PbSiO4 in I-4 by DFT (r2SCAN) -> conventional cell volume 214.8 Å³, number of formula units Z 2
In5AlAs4P2 in Pmm2 by DFT (PBEsol) -> conventional cell volume (Z = 1) 315.1 Å³
trilithium niobate (Li3NbO4) in I-42m by GAM -> conventional cell volume 190.8 Å³, number of formula units Z 2
K2TlAsCl6 in R3 by MACE-MPA-0 (machine-learned potential) -> conventional cell volume (hexagonal axes, 30 atoms) 996.3 Å³
Zr2Rh5Ge in Pbam by DFT (r2SCAN) -> conventional cell volume 244.0 Å³, number of atoms in the cell 16
EuRh2Ge2 in I4/mmm by DFT (r2SCAN) -> conventional cell volume (10 atoms) 183.5 Å³
tausonite (strontium titanium trioxide) by DFT (PBEsol) -> conventional cell volume (Z = 1) 58.98 Å³
Ge3O4 in P21/c by vdW-DF3-opt1 -> conventional cell volume 181.1 Å³, number of atoms in the cell 14
Nb6GaSb in Pm-3 by DFT (r2SCAN) -> conventional cell volume 142.9 Å³, number of formula units Z 1
high-temperature LaIr2Si2 by DFT (r2SCAN) -> conventional cell volume (10 atoms) 176.0 Å³
Sr2Bi3 in C2/m by BEEF-vdW -> conventional cell volume (10 atoms) 373.9 Å³
YAgTeSe in P2/m by DFT (r2SCAN) -> conventional cell volume (Z = 2) 215.3 Å³, volume per atom 26.92 Å³
shandite-type Co3Sn2S2 by PET-OMat-S (machine-learned potential) -> conventional cell volume (hexagonal axes) 330.9 Å³, number of formula units Z 3
LiLa4Mn3O12 in P-1 by r2SCAN+U -> conventional cell volume 231.2 Å³, number of formula units Z 1
IrNiSi2 in P4mm by PET-OMat-S (machine-learned potential) -> conventional cell volume 51.67 Å³, number of atoms in the cell 4, volume per atom 12.92 Å³
POF in P41212 by DFT (r2SCAN) -> conventional cell volume (12 atoms) 189.6 Å³, volume per atom 15.80 Å³
Ge2SSe in R-3m by PET-OMAD-S (machine-learned potential) -> conventional cell volume (hexagonal axes) 242.8 Å³, number of formula units Z 3, volume per atom 20.23 Å³
ScAu2 in I4/mmm by LAK -> conventional cell volume 116.4 Å³, number of formula units Z 2
BaCdPF in P4/nmm by DFT (r2SCAN) -> conventional cell volume (8 atoms) 180.1 Å³
MgInNO in Pmc21 by SevenNet-l3i5 (machine-learned potential) -> conventional cell volume (Z = 2) 115.8 Å³
TaTeSe in P-3m1 by r2SCAN+rVV10 -> conventional cell volume 150.2 Å³, number of formula units Z 2
CdMg2HgS3Se in Amm2 by DFT (PBEsol) -> conventional cell volume 393.8 Å³, number of formula units Z 2, volume per atom 24.61 Å³
D023 titanium trialuminide by EAM (force field) -> conventional cell volume 272.2 Å³, number of formula units Z 4
Sn4SeS5 in Pm by DFT (LDA) -> conventional cell volume 221.0 Å³, number of formula units Z 1
SrCa2LaRh in P4/mmm by r2SCAN+rVV10 -> conventional cell volume (Z = 1) 182.6 Å³
Ag3TeO4F in P-43m by optB86b-vdW -> conventional cell volume 141.3 Å³, number of formula units Z 1, volume per atom 15.70 Å³
InGaN2 in P3m1 by DFT (PBE) -> conventional cell volume (4 atoms) 55.36 Å³
Ca2HgTe4O10Cl2 in P-1 by DFT (r2SCAN) -> conventional cell volume 342.4 Å³, number of atoms in the cell 19
Hf2ZnC in Cmcm by PET-OMAD-S (machine-learned potential) -> conventional cell volume (16 atoms) 244.9 Å³
Zr4Fe7Si in R-3m by DFT (r2SCAN) -> conventional cell volume (hexagonal axes, 36 atoms) 534.2 Å³
K3TaSe5 in P21 by rev-vdW-DF2 -> conventional cell volume (18 atoms) 500.0 Å³
La4PtCu2Pd in Pmm2 by PET-OMat-S (machine-learned potential) -> conventional cell volume (8 atoms) 204.6 Å³